Computed values

LaTi₂Ga₂ [No. 139], lattice parameters set to LaSc₂Ga₂ values; HSE (remark: doubtful; without LO-TO splitting); ω_max(Γ): 196 cm^-1
K₃CeU₂O₉ [No. 156]; r²SCAN+U shifted to the HSE06 gap; lowest photon energy with direct absorption coefficient α_dir ≥ 1 μm⁻¹: 4.24 eV; calculated excess of the optical onset over the energy gap: 1.42 eV; lowest photon energy with direct absorption coefficient α_dir ≥ 10 μm⁻¹: 4.31 eV; direct contribution to the absorption coefficient at 589 nm: 0.00 per μm; limiting efficiency of a 0.5-micrometre-thick solar cell based on the direct absorption spectrum: 0.3 %